At the r2SCAN level, LaNiAs (P63/mmc) shows a cell volume V (Z = 2) of 123.2 Å³. At the MACE-MPA-0 (machine-learned potential) level, Mn4Ni3Pd (Im-3m) shows a conventional cell volume of 213.4 Å³ and a number of formula units Z of 2. At the r2SCAN level, Fe$_{4}$CoNi (P$\bar{3}$m1) shows a conventional cell volume (12 atoms) of 138.1 Å³ and a volume per atom of 11.51 Å³. At the r2SCAN level, InBi (indium bismuthide) (P4/nmm) shows a unit cell volume (Z = 2) of 126.1 Å³.